With r2SCAN, we obtain for RbK2YbV2O8 (space group P-3m1) an energy above the hull (EAH) of 0.0 meV atom⁻¹, an atomization energy per atom of 5.34 eV atom⁻¹, a volumetric mass density of 4.11 g/cm³ and a formation energy E_f calculated with spin–orbit coupling (SOC) of -2.740 eV atom⁻¹.
With r²SCAN+U, we obtain for Ca2CrNb2O8 (space group P-1) an energy above the hull (EAH) of 122 meV atom⁻¹ and a volumetric mass density of 4.51 g/cm³.
Calculations on NH4ZnBr3 (space group P1) with r²SCAN+rVV10 yield an energy above the hull (EAH) of 12 meV atom⁻¹, an atomization energy per atom of 2.98 eV atom⁻¹ and a volumetric mass density of 3.08 g/cm³.
Calculations on RbKGeBr4 (space group I4mm) with r²SCAN+rVV10 yield an energy above the hull (EAH) of 46 meV atom⁻¹, an atomization energy per atom of 3.05 eV atom⁻¹ and a volumetric mass density of 3.51 g/cm³.